Simulation summary

formula & symmetry & theory & result \\
\hline
Co2AgCu3 & Pm & MACE-MPA-0 (machine-learned potential) & volume of the unit cell 76.13 Å³; number of atoms in the cell 6 \\
Hf$_3$ZrIn$_2$C$_2$ & No. 156 & BLYP & unit cell volume 149.5 Å³; number of formula units Z 1 \\